Computed values

* rhombohedral Y₂Zn₁₅Ga₂ (space group R3̄m): r²SCAN, quasi-harmonic to first order, at constant pressure, with the electrons' part, if any heat capacity at constant pressure at 300 K (r2SCAN) 473 J/(mol K)
* cubic ZnCo₂O₄ (space group Fd3̄m): r²SCAN, quasi-harmonic to first order, at constant pressure, with the electrons' part, if any heat capacity at constant pressure at 300 K (r2SCAN) 121.8 J/(mol K)
* cubic Gd₂Ge₂O₇ (space group Fd3̄m): r²SCAN, quasi-harmonic to first order, at constant pressure, with the electrons' part, if any heat capacity at constant pressure at 300 K (r2SCAN) 210 J/(mol K)
* monoclinic YRuO₄ (space group P2₁/c): r²SCAN, quasi-harmonic to first order, at constant pressure, with the electrons' part, if any heat capacity at constant pressure at 300 K (r2SCAN) 115.8 J/(mol K)
* trigonal ScZr₄B₄C₃ (space group P3̄m1): r²SCAN, quasi-harmonic to first order, at constant pressure, with the electrons' part, if any heat capacity at constant pressure at 300 K (r2SCAN) 216 J/(mol K)
* YNi4Ge2 (space group P42/mnm): r²SCAN, quasi-harmonic to first order, at constant pressure, with the electrons' part, if any heat capacity at constant pressure at 300 K (r2SCAN) 170.8 J/(mol K)
* sapphire (Al₂O₃): r²SCAN, quasi-harmonic to first order, at constant pressure, with the electrons' part, if any heat capacity at constant pressure at 300 K (r2SCAN) 80.0 J/(mol K) [measured: heat capacity = 79.5 J/(mol K) (sapphire, single crystal, 300 K)]
* ScSbO4 (space group P2/c): r²SCAN, quasi-harmonic to first order, at constant pressure, with the electrons' part, if any heat capacity at constant pressure at 300 K (r2SCAN) 110.4 J/(mol K)
* hexagonal CaNi₃Ga₂ (space group P6/mmm): r²SCAN+rVV10, quasi-harmonic to first order, at constant pressure, with the electrons' part, if any heat capacity at constant pressure at 300 K (r2SCAN) 144.0 J/(mol K)
* hexagonal BaZrSi₃O₉ (space group P6̄c2): r²SCAN, quasi-harmonic to first order, at constant pressure, with the electrons' part, if any heat capacity at constant pressure at 300 K (r2SCAN) 232 J/(mol K)
* Lu2Cr7N9 (space group R-3): r²SCAN, quasi-harmonic to first order, at constant pressure, with the electrons' part, if any heat capacity at constant pressure at 300 K (r2SCAN) 338 J/(mol K)
* tetragonal WNi₆Al (space group P4/mmm): r²SCAN, quasi-harmonic to first order, at constant pressure, with the electrons' part, if any heat capacity at constant pressure at 300 K (r2SCAN) 191.2 J/(mol K)
* orthorhombic ordered In₀.₅Al₀.₅N (space group Pna2₁): r²SCAN+rVV10, quasi-harmonic to first order, at constant pressure, with the electrons' part, if any heat capacity at constant pressure at 300 K (r2SCAN) 34.6 J/(mol K)
* cubic VCrAlGe (space group F4̄3m): r²SCAN, quasi-harmonic to first order, at constant pressure, with the electrons' part, if any heat capacity at constant pressure at 300 K (r2SCAN) 95.6 J/(mol K)
* trigonal Li₃Cu₂Zn₄ (space group P3̄m1): r²SCAN, quasi-harmonic to first order, at constant pressure, with the electrons' part, if any heat capacity at constant pressure at 300 K (r2SCAN) 211.5 J/(mol K)
* tetragonal ZrTaN (space group P4/nmm): r²SCAN, quasi-harmonic to first order, at constant pressure, with the electrons' part, if any heat capacity at constant pressure at 300 K (r2SCAN) 65.1 J/(mol K)
* rhombohedral BeGaBO₄ (space group R3̄): r²SCAN, quasi-harmonic to first order, at constant pressure, with the electrons' part, if any heat capacity at constant pressure at 300 K (r2SCAN) 101.5 J/(mol K)
* antiperovskite Y₃AlC: r²SCAN, quasi-harmonic to first order, at constant pressure, with the electrons' part, if any heat capacity at constant pressure at 300 K (r2SCAN) 114.0 J/(mol K)
* orthorhombic CaO₃ (space group Aea2): r²SCAN, quasi-harmonic to first order, at constant pressure, with the electrons' part, if any heat capacity at constant pressure at 300 K (r2SCAN) 77.6 J/(mol K)
* rhombohedral YMo(BO₃)₂ (space group R3̄): r²SCAN, quasi-harmonic to first order, at constant pressure, with the electrons' part, if any heat capacity at constant pressure at 300 K (r2SCAN) 160 J/(mol K)
* delta-HfN: r²SCAN, quasi-harmonic to first order, at constant pressure, with the electrons' part, if any heat capacity at constant pressure at 300 K (r2SCAN) 41.0 J/(mol K) [measured: heat capacity = 40.4 J/(mol K)]
* L12 MnNi3 (space group Pm-3m): r²SCAN, quasi-harmonic to first order, at constant pressure, with the electrons' part, if any heat capacity at constant pressure at 300 K (r2SCAN) 94.4 J/(mol K)
* trigonal ZrTa₂C₃ (space group P3̄m1): r²SCAN, quasi-harmonic to first order, at constant pressure, with the electrons' part, if any heat capacity at constant pressure at 300 K (r2SCAN) 112.8 J/(mol K)
* ScZrN2 (space group P4/mmm): r²SCAN, quasi-harmonic to first order, at constant pressure, with the electrons' part, if any heat capacity at constant pressure at 300 K (r2SCAN) 78.4 J/(mol K)